BeZnO2 (I-42d) | r²SCAN | VB1–VB2 splitting 0.13 eV
C21H14N2O (P21) | r²SCAN+rVV10 | VB1–VB2 splitting 0.05 eV
CdAcIO6 (P312) | r²SCAN | VB1–VB2 splitting 0.00 eV
C28H32CdN2O4P2S4 (P-1) | r²SCAN+rVV10 | VB1–VB2 splitting 0.39 eV
NaLu(SO4)2 (P21/m) | r²SCAN | VB1–VB2 splitting 0.00 eV
C12H18S6 (R-3) | r²SCAN+rVV10 | VB1–VB2 splitting 0.00 eV
RhSc2Na3O6 (C2/m) | r²SCAN | VB1–VB2 splitting 0.04 eV
CuBiO3 (P21/c) | r²SCAN | VB1–VB2 splitting 0.23 eV
MgAgCsTe2 (I-4m2) | r²SCAN+rVV10 | VB1–VB2 splitting 0.00 eV
La2O3 (R-3c) | r²SCAN | VB1–VB2 splitting 0.06 eV
CdClF (R-3m) | r²SCAN+rVV10 | VB1–VB2 splitting 0.00 eV
C14H12O2S2 (P-1) | r²SCAN+rVV10 | VB1–VB2 splitting 0.00 eV
Th2H2TeS2 (R-3m) | r²SCAN+rVV10 | VB1–VB2 splitting 0.03 eV
AlRhF6 (R-3) | r²SCAN | VB1–VB2 splitting 0.01 eV
Ba3As2P (P-62m) | r²SCAN+rVV10 | VB1–VB2 splitting 0.00 eV
ZnCdHgF6 (P-31c) | r²SCAN | VB1–VB2 splitting 0.00 eV
ZnCdSeS (P3m1) | r²SCAN | VB1–VB2 splitting 0.00 eV
Bi2BaO4 (R-3m) | r²SCAN+rVV10 | VB1–VB2 splitting 0.00 eV
C14H11N2NdO11 (P-1) | r²SCAN+rVV10 | VB1–VB2 splitting 0.00 eV
ZrNa3F7 (Cm) | r²SCAN | VB1–VB2 splitting 0.09 eV
orthorhombic TiLa2O5 | r²SCAN | VB1–VB2 splitting 0.00 eV
K3RbS2 (Pmc21) | r²SCAN+rVV10 | VB1–VB2 splitting 0.01 eV
Sn2TlCs2Br7 (I4/mmm) | r²SCAN+rVV10 | VB1–VB2 splitting 0.26 eV
TaTi2YO8 (C2/m) | r²SCAN | VB1–VB2 splitting 0.42 eV